compound  space group  functional  result
Cu5PdSn2  I4/mmm  DFT (PBEsol)  average linear thermal expansion coefficient at room temperature 17.82 ppm/°C; average Grüneisen parameter at room temperature 2.613; constant-pressure heat capacity at room temperature 202.48 J/(mol K); entropy (298.15 K) 313.12 J/(mol K)
IrCoGd2B4  P21/m, No. 11  r²SCAN+rVV10, harmonic  band-edge frequency ratio f_upper/f_lower of the first phononic bandgap calculated with r2SCAN (1 if no gap exists) 1.05; E_ZPE (r2SCAN) 67.6 meV atom⁻¹; phonon entropy at 298 K calculated with r2SCAN 169.6 J/(mol K)
AlCaLiN2  P21/c, No. 14  r2SCAN meta-GGA  C_v(50 K) 5.0 J/(mol K); C_v(100 K) 24.0 J/(mol K); C_v(200 K) 64.5 J/(mol K); C_v(298 K) 88.5 J/(mol K); C_v(600 K) 113.5 J/(mol K); C_v(1000 K) 120.5 J/(mol K)
FeHfSi  Pnma, No. 62  r2SCAN meta-GGA  C_v(50 K) 13.8 J/(mol K); C_v(100 K) 36.0 J/(mol K); C_v(200 K) 58.5 J/(mol K); C_v(298 K) 66.3 J/(mol K); C_v(600 K) 72.6 J/(mol K); C_v(1000 K) 74.1 J/(mol K)